{"compound": "TiGaTa2C4", "space_group": "P2/m", "method": "HSE06", "DOS near E_F (about ±0.2 eV) [states/eV per atom]": 0.164}
{"compound": "C₁₅H₁₅FN₄O₂S₂", "space_group": "P1̄, #2", "method": "r2SCAN+rVV10", "cell volume per atom [Å3/atom]": 10}
{"compound": "ScAlO3", "space_group": "R-3", "method": "DD-RSH-CAM", "calculated bandgap energy [eV]": 8.3}
{"compound": "MgNiIn4Al4F30", "space_group": "P-1", "method": "r2SCAN+rVV10", "magnetization M [μ_B/atom]": 0.0}
{"compound": "cubic zinc telluride", "system": "aluminum dopant on a zinc site", "method": "HSE06", "remark": "shallow levels aren't counted", "stable charge state for all Fermi levels in the gap [e]": 1}
{"compound": "Nb₂Te₃ (1 0 0)", "space_group": "C2/m, #12", "system": "12.4 Å thick", "method": "HSE06", "electron work function [eV]": 4.7}
{"compound": "Li3Cr2TiSe6", "space_group": "C2/m", "method": "r²SCAN", "effective mass of holes in the b direction [mₑ]": 1.8, "hole eff. mass (19° from bc-plane normal) [mₑ]": 3.9, "hole effective mass at 19° from the c axis [mₑ]": 18}
{"compound": "Bi₃Pt/ZrO₂ gate stack", "method": "r2SCAN with HSE06 band edges", "remark": "a learned potential made the glass; doubtful", "Schottky barrier height for holes [eV]": 3.69}
{"compound": "Pd4Pt2Ag", "space_group": "R-3m", "method": "r²SCAN", "Fermi-level density of states [per eV per atom]": 1.32}
{"compound": "zinc tin antimonide (ZnSnSb₂)", "space_group": "I4̄2d, #122", "system": "+1.5% (110) biaxial strain", "method": "PBEsol", "lowest optical phonon frequency at Γ (imaginary shown as negative) [cm⁻¹]": 45.67}
{"compound": "Hf₂ZrAs₂", "space_group": "P4/mbm, #127", "method": "r²SCAN", "remark": "metallic, and in good metals electrons carry most of the heat", "K/μ": 1.87, "longitudinal speed of sound [km s⁻¹]": 4.78, "transverse wave speed c_T [km s⁻¹]": 2.67, "average elastic wave velocity v_m [km s⁻¹]": 2.97, "Debye temperature (Θ_D) [K]": 332, "lower limit of lattice thermal conductivity [W/(m K)]": 0.79}
{"compound": "Cu₃₇In₃Ga₆Si₆ (112̄0)", "space_group": "R3m, #160", "method": "r²SCAN", "electron work function [eV]": 4.7}